Computed values

Within r²SCAN, MgAg3F6 (P2_1/c) is found to have a heat of formation of -1.99 eV atom⁻¹.

Within r²SCAN, Ti2BiLiO6 (Pmm2) is found to have a heat of formation of -2.66 eV atom⁻¹.

La2AsSe (R-3m) was studied in HSE (remark: doubtful: it includes the strain energy of another functional's geometry), where its heat of formation equals -2.07 eV atom⁻¹.

NiFe5 (P4/mmm) was studied in optB88-vdW (remark: not the ground state; doubtful: it includes the strain energy of another functional's geometry), where its heat of formation equals 0.07 eV atom⁻¹.

SnGa2In (Cmcm) was studied in r²SCAN, where its heat of formation equals 0.11 eV atom⁻¹.

MgZr2Ga (P4/mmm) was studied in r²SCAN, where its heat of formation equals -0.28 eV atom⁻¹.

Sr2SeH2 (I4/mmm) was studied in RPA@r2SCAN, where its heat of formation equals -1.30 eV atom⁻¹.

KCON5 (P2_1/c) was studied in r²SCAN, where its heat of formation equals -0.01 eV atom⁻¹.

PdPt2B (Cmcm) was studied in r²SCAN, where its heat of formation equals -0.25 eV atom⁻¹.

Within r2SCAN+rVV10, C6O2N4F6 (P2_1/c) is found to have a heat of formation of -0.75 eV atom⁻¹.

Within TPSS, TlP5 (Pmc2_1) (remark: doubtful: it includes the strain energy of another functional's geometry) is found to have a heat of formation of -0.04 eV atom⁻¹.

Sn2RuSc (I4/mmm) was studied in r²SCAN, where its heat of formation equals -0.41 eV atom⁻¹.